First-principles data

Task: estimate the PET-OMat-S (machine-learned potential) result for Nb2PtNi (Cmmm).
Answer: unit cell volume 123.9 Å³ and number of atoms in the cell 8

Q: What does MS-B86bl give for Cr₂Mn₃Al (#123)?
A: The unit-cell volume is 67.21 Å³ and the number of atoms in the cell is 6.

Task: estimate the rSCAN result for LuPtSn (#189).
Answer: unit cell volume 187.1 Å³ and number of atoms in the cell 9

Q: What does r2SCAN meta-GGA give for La₃B₂N₃ (#8)?
A: The cell volume (16 atoms) is 257.0 Å³.

Task: estimate the GGA-PBE result for Co₇Fe₃ (#156).
Answer: volume of the conventional unit cell 111.1 Å³ and number of formula units Z 1

Task: estimate the GGA-PBEsol result for AuCoO₂ (#166).
Answer: unit cell volume (hexagonal axes) 129.4 Å³ and number of formula units Z 3

Task: estimate the r2SCAN+rVV10 result for Ag₈MnIn₇Te₁₂Se₃I (#1).
Answer: conventional cell volume 1028 Å³, number of atoms in the cell 32 and volume per atom 32.14 Å³

Q: What does MACE-MPA-0 (machine-learned potential) give for Ti₂NAs (#160)?
A: The volume of the conventional unit cell (hexagonal axes) is 153.6 Å³, the number of formula units Z is 3 and the volume per atom is 12.80 Å³.

Q: What does vdW-DF-cx give for ScAl₂ (#194)?
A: The unit cell volume is 214.8 Å³, the number of atoms in the cell is 12 and the volume per atom is 17.90 Å³.

Q: What does r2SCAN meta-GGA give for Nb₂MoO₆ (#136)?
A: The conventional cell volume (Z = 2) is 208.0 Å³.

Task: estimate the TPSS result for ordered In₀.₅Al₀.₅N (#26).
Answer: cell volume 103.9 Å³, number of atoms in the cell 8 and volume per atom 12.99 Å³

Task: estimate the r2SCAN meta-GGA result for LiSc₄AlSe₈ (#216).
Answer: volume of the conventional unit cell 1338 Å³, number of formula units Z 4 and volume per atom 23.90 Å³

Task: estimate the r2SCAN meta-GGA result for (H3O)Na3(SO4)2·H2O (P1).
Answer: unit cell volume (20 atoms) 216.8 Å³

Q: What does r2SCAN meta-GGA give for NbMnNi₁₄ (#123)?
A: The conventional cell volume is 177.6 Å³ and the number of formula units Z is 1.

Task: estimate the GGA-PBEsol result for Sr2Pt5Zn5 (Amm2).
Answer: unit cell volume (24 atoms) 429.5 Å³

Q: What does EAM (force field) give for TaFeNi2 (Amm2)?
A: The volume of the conventional unit cell (Z = 4) is 192.0 Å³ and the volume per atom is 12.00 Å³.

Q: What does r2SCAN meta-GGA give for BaCuSnGe₂ (#107)?
A: The unit cell volume (10 atoms) is 232.4 Å³.

Task: estimate the rev-vdW-DF2 result for As₂S₂Te (#109).
Answer: cell volume V (20 atoms) 514.7 Å³ and volume per atom 25.73 Å³

Task: estimate the GGA-PBEsol result for Ta₂NbWS₈ (#2).
Answer: conventional cell volume 231.3 Å³ and number of atoms in the cell 12

Task: estimate the r2SCAN+rVV10 result for NbSbS₂ (#166).
Answer: unit cell volume (hexagonal axes) 538.3 Å³, number of atoms in the cell 24 and volume per atom 22.43 Å³

Task: estimate the r2SCAN meta-GGA result for NbAuZn₂ (#123).
Answer: unit cell volume (Z = 1) 63.08 Å³

Task: estimate the GGA-PBEsol result for Y2Mn3CoPb4 (P-4m2) (remark: not the ground state; doubtful: two programs disagree under PBEsol).
Answer: unit cell volume (Z = 1) 210.3 Å³

Task: estimate the r2SCAN meta-GGA result for LaRhSb (#62).
Answer: unit cell volume 282.0 Å³ and number of atoms in the cell 12

Q: What does rev-vdW-DF2 give for SbBN₂ (#59)?
A: The conventional cell volume is 93.74 Å³ and the number of formula units Z is 2.

Q: What does PET-MAD-S 1.6 (machine-learned potential) give for Tl₆TaNbSe₈ (#215)?
A: The unit cell volume is 506.5 Å³ and the number of formula units Z is 1.

Q: What does r2SCAN meta-GGA give for ScTi5Rh6 (Cmmm)?
A: The cell volume V is 363.6 Å³ and the number of formula units Z is 2.

Q: What does r2SCAN meta-GGA give for Ni₃Pt (#10)?
A: The volume of the conventional unit cell is 95.52 Å³ and the number of formula units Z is 2.

Q: What does MACE-MPA-0 (machine-learned potential) give for ordered TiGa₀.₅Al₀.₅ (#65)?
A: The unit cell volume (8 atoms) is 126.9 Å³.

Task: estimate the rigid-ion Morse (force field) result for LiAlSi2O6 (C222).
Answer: volume of the conventional unit cell 260.2 Å³ and number of formula units Z 2

Q: What does r2SCAN meta-GGA give for ordered SrNiSi₂.₅Ge₀.₅ (#38)?
A: The cell volume (20 atoms) is 346.8 Å³ and the volume per atom is 17.34 Å³.

Q: What does SevenNet-l3i5+D3(BJ) (machine-learned potential) give for C₁₂H₁₀Cl₂HgN₂O₄ (#2)?
A: The volume of the conventional unit cell is 321.8 Å³, the number of formula units Z is 1 and the volume per atom is 10.38 Å³.

Task: estimate the SevenNet-l3i5 (machine-learned potential) result for BeCd₄Se₃Te₂ (#44).
Answer: volume of the unit cell 591.6 Å³ and number of atoms in the cell 20